According to rVV10, zinc tin nitride (P-6m2) has a unit-cell volume (4 atoms) of 62.82 Å³.
According to r2SCAN, CuLiZr4 (Cmmm) has a unit-cell volume (12 atoms) of 238.0 Å³.
At the r2SCAN+rVV10 level, BiTiO3Br (C2/m) shows a unit-cell volume (Z = 4) of 404.9 Å³ and a volume per atom of 16.87 Å³.
At the PBEsol level, AgPd2Cd (Fm-3m) shows a unit-cell volume of 256.1 Å³ and a number of atoms in the cell of 16.
At the optB88-vdW level, Fe6SiGe2 (P-62m) shows a unit-cell volume (Z = 1) of 110.0 Å³ and a volume per atom of 12.23 Å³.
At the r2SCAN level, Co5Ta3 (Cmcm) shows a unit-cell volume of 425.9 Å³ and a number of atoms in the cell of 32.
According to r2SCAN, NbMo2WO8 (P2/m) has a unit-cell volume (12 atoms) of 134.6 Å³ and a volume per atom of 11.22 Å³.
At the PBE+U level, NiAgK2F6 (Fm-3m) shows a unit-cell volume (Z = 4) of 606.0 Å³.
At the r2SCAN+U+rVV10 level, Al2MnI2Cl6 (C2/m) shows a unit-cell volume (Z = 2) of 689.7 Å³ and a volume per atom of 31.35 Å³.
At the HSE06 level, Ta3Sn2SbO12 (P1) shows a unit-cell volume (18 atoms) of 233.2 Å³.
According to MACE-MPA-0+D3(BJ) (machine-learned potential), PbNaI3 (Pm-3m) has a unit-cell volume (5 atoms) of 252.4 Å³.
According to SevenNet-l3i5 (machine-learned potential), HgPdZr4 (P4/mmm) has a unit-cell volume (6 atoms) of 128.7 Å³.
According to r2SCAN+rVV10, CoFeNb10 (I4/mmm) has a unit-cell volume (Z = 2) of 402.8 Å³.
According to r2SCAN+rVV10, HgAg2GeTe4 (P-42m) has a unit-cell volume (24 atoms) of 762.0 Å³.
According to LDA, Zr3S2Se2Te2 (C2/m) has a unit-cell volume (Z = 2) of 444.8 Å³ and a volume per atom of 24.71 Å³.
At the SevenNet-l3i5 (machine-learned potential) level, orthorhombic MgSiN2 (Pna21) shows a unit-cell volume (16 atoms) of 173.7 Å³ and a volume per atom of 10.85 Å³.